Q: What does DFT (r2SCAN) give for trigonal O6RhSbSr in P312?
A: The unit cell volume is 127.9 Å³ and the number of atoms in the cell is 9.

Q: What does DFT (r2SCAN) give for orthorhombic AlAs4Ga2In in Pmm2?
A: The unit cell volume is 193.0 Å³, the number of formula units Z is 1 and the volume per atom is 24.13 Å³.

Q: What does DFT (r2SCAN) give for C14 Co2Mg?
A: The unit cell volume is 158.3 Å³, the number of formula units Z is 4 and the volume per atom is 13.19 Å³.

Task: estimate the DFT (r2SCAN) result for Y6O8(O2) in C2/m.
Answer: unit cell volume 456.6 Å³ and number of formula units Z 2